Simulation summary

crystal	space group	case	method	remark	result	observed
I4/mmm In(001) on F-43m CdTe(100)	-	-	r2SCAN+rVV10	this method failed a lab check: work of separation	work per unit area to separate the interface into two free surfaces 0.47 J/m²	-
cuprite Cu2O	-	Cl-Zn pair (ClO–ZnCu)	HSE	-	(+1/0) charge transition level above the VBM 0.47 eV; donor ionization energy (+1/0) 1.56 eV	-
monoclinic Tm5AsS5	No. 12	-	r²SCAN	-	shear modulus 55 GPa; tensile modulus 135 GPa	-
cubic MnIr3Ga4	No. 229	-	r²SCAN	not the ground state	atomic volume 14 Å³/atom	-
Ag3Bi3TiSe8	R-3m	-	r2SCAN+rVV10	-	shear modulus 22.1 GPa; tensile modulus 58.7 GPa; Poisson ratio (ν) 0.33; ρ_calc 7.18 g/cm³; B 56.8 GPa; A^U 0.91	-
monoclinic AgCrO2	No. 13	absolute temperature 600 K	r2SCAN+U	-	Λ_median of heat-carrying phonons 20 nm; median vg of heat-carrying phonons 4.0 km/s; median relaxation time of heat-carrying phonons 4.8 ps	-
tetragonal HfPd5Cu2	No. 139	-	r²SCAN	-	wavelength of the dip in reflectivity 610 nm; reflectance at the dip 58 %	-
tetragonal Ta2Ni9Cu	No. 123	-	r²SCAN	the magnetic order is undecided	magnetization M 0.0 μB/atom	-
monoclinic MnTcO4F	No. 12	-	r2SCAN+U	-	per-atom electron population of the occupied F(2p) states 5.7; occupied F 2p band centre relative to the VBM -3.52 eV	-
monoclinic C3H7ClFN	No. 14	-	r2SCAN+rVV10	-	E_f -0.4 eV per atom	-
Sc3Pd12In	P4/mmm	-	r²SCAN	-	Sc 3d partial density of states at the Fermi level per eV per Sc atom 0.37; Pd 4d partial density of states at the Fermi level per eV per Pd atom 0.54; In 5s partial density of states at the Fermi level per eV per In atom 0.14; In 5p partial density of states at the Fermi level per eV per In atom 0.20	-
tetragonal AgZn2AlSe4	No. 121	electrons as charge carriers	HSE06+SOC	-	Seebeck coefficient S at T = 600 K and doping concentration 1e+18 cm⁻³ -343 μV/K; Seebeck coefficient S at T = 600 K and doping concentration 1e+19 cm⁻³ -161 μV/K; Seebeck coefficient S at T = 600 K and doping concentration 1e+20 cm⁻³ -49 μV/K	-
rhombohedral PbTiO3	No. 148	absolute temperature 300 K	r2SCAN+rVV10	-	lattice contribution to the thermal conductivity 4.8 W m-1 K-1; isotopically pure lattice thermal conductivity 4.8 W m-1 K-1; lattice thermal conductivity κL for 100 nm grains 3.3 W m-1 K-1; phonon thermal diffusivity 2.2 mm²/s; isochoric heat capacity Cv 2.15 MJ/(m³ K); Cv-weighted anharmonic phonon linewidth as % of frequency 3.7	PbTiO3 (P4mm): thermal conductivity = 2 W/(m K) (single crystal)
LaNiRhGa2	P4/nmm	-	r²SCAN	-	La 5d partial density of states at the Fermi level per eV per La atom 0.65; La 4f partial density of states at the Fermi level per eV per La atom 0.066; Ni 3d partial density of states at the Fermi level per eV per Ni atom 0.45; Rh 4d partial density of states at the Fermi level per eV per Rh atom 0.21; Ga 4s partial density of states at the Fermi level per eV per Ga atom 0.033; Ga 4p partial density of states at the Fermi level per eV per Ga atom 0.38	-
Ti5RuIr4	P4/mmm	-	r²SCAN	-	absorption cross section per particle volume (C_abs/V) for a small sphere immersed in water, 400 to 700 nm 8.3 μm²/μm³; absorption cross section per particle volume (C_abs/V) for a small sphere immersed in water, 700 to 1350 nm 6.9 μm²/μm³	-
tetragonal Sr3BN3	No. 123	electrons as charge carriers	r2SCAN+SOC	The undoped crystal's own electrons and holes change the coefficient by 10 μV/K or more up to 10¹⁸ per cm³ at 900 K, and the second set's often at heavier doping and lower temperature too. Those values hang on the gap, and on giving electrons and holes the same relaxation time. r2SCAN usually makes a gap too narrow. HSE06 gives these bands a gap of 1.30 eV	Seebeck coefficient S at room temperature and doping concentration 1e+18 cm⁻³ -360 μV/K; Seebeck coefficient S at room temperature and doping concentration 1e+19 cm⁻³ -174 μV/K; Seebeck coefficient S at room temperature and doping concentration 1e+20 cm⁻³ -51 μV/K	-
monoclinic Hf2TiSnSe8	No. 12	-	PET-OMAD-S (machine-learned potential)	doubtful: it includes the strain energy of another functional's geometry	E_f -1.0 eV per atom	-
monoclinic Na2In2B2P4O16(OH)2	No. 14	-	HSE	-	computed E_gap 6.4 eV	-
Ag2F5	P-1	-	r²SCAN	-	stiffness coefficient c44 18.9 GPa; stiffness coefficient c55 20.7 GPa; stiffness coefficient c66 12.7 GPa; stiffness coefficient c14 -4.0 GPa; stiffness coefficient c15 -1.7 GPa; stiffness coefficient c16 -0.6 GPa	-
cubic LaN(100)/rhombohedral CdCN2(01-12) junction	-	-	r2SCAN+rVV10	-	work per unit area to separate the interface into two free surfaces 0.748 J/m²; shortest interatomic distance across the interface 2.33 Å; interface dipole (ID) -0.818 eV	-
orthorhombic CaTiO3(010)/orthorhombic ZnGeN2(010) heterointerface	-	-	r2SCAN+rVV10 with HSE06 band edges	-	valence band offset ΔEv (positive if lower in ZnGeN2) -0.979 eV; conduction band offset ΔEc (positive if lower in ZnGeN2) -0.316 eV	-
orthorhombic CuPdScO4	No. 74	-	r²SCAN	-	bulk modulus divided by modulus of rigidity 3.20; longitudinal elastic wave velocity (vl) 6.31 km/s; vt 2.97 km/s; vm 3.34 km/s; Debye characteristic temperature 441 K; minimum lattice thermal conductivity 1.3 W m-1 K-1	-
tetragonal Li3AsSe4	No. 121	-	HSE	-	computed E_gap 2.4 eV	-
bilayer NiS	-	-	r2SCAN+rVV10	-	normal stiffness Kn 109.5 GPa/nm; interfacial shear stiffness 19.0 GPa/nm; vdW gap between facing atomic planes 2.807 Å	-